Simulation summary

| crystal | space group | theory | width of hyperbolic range [eV] | mean interband ε2 from 800 to 2500 nm |
|---|---|---|---|---|
| Mg3Ni6Si5 | Pmmn | DFT-r2SCAN | 0.00 | 38 |
| Bi₂In₃La | C2/c | r2SCAN+rVV10 | 0.00 | 67 |
| Cu₄Mg₃Ca₂ | C2/m | DFT-r2SCAN | 0.00 | 44 |
| Sc2TeSe | R-3m | DFT-r2SCAN | 0.67 | 17 |